Simulation summary

Calculations on As2 La2 O2 Pd1 Zn1 (space group P-4m2, #115) with MACE-MPA-0 (machine-learned potential) yield a unit cell volume of 147.6 Å³ and a number of atoms in the cell of 8.
With r²SCAN, we obtain for B5 Ba3 O14 P1 Zn1 (space group Pmn21, #31) a unit cell volume of 603.8 Å³, a number of formula units Z of 2 and a volume per atom of 12.58 Å³.
Calculations on N5 Nb1 Ti2 Zr2 (space group Immm, #71) with LAK yield a unit cell volume of 222.6 Å³ and a number of formula units Z of 2.
Calculations on C11H8N4O7 (space group P-1) with r2SCAN+rVV10 yield a unit cell volume (60 atoms) of 595.2 Å³.
Calculations on As1 Cu1 Ge1 Te1 (space group P2/m, #10) with r2SCAN+rVV10 yield a unit cell volume (24 atoms) of 571.9 Å³ and a volume per atom of 23.83 Å³.
With MACE-MPA-0 (machine-learned potential), we obtain for InGaSe2 (space group P4/mmm) a unit cell volume of 96.21 Å³ and a number of formula units Z of 1.
Calculations on C2 N4 Si1 (space group Pn-3m, #224) with r²SCAN yield a unit cell volume (14 atoms) of 292.9 Å³.
Calculations on Al1 Ga5 In1 P7 (space group R3m, #160) with GFN1-xTB (tight binding) yield a unit cell volume (hexagonal axes) of 950.0 Å³ and a number of atoms in the cell of 42.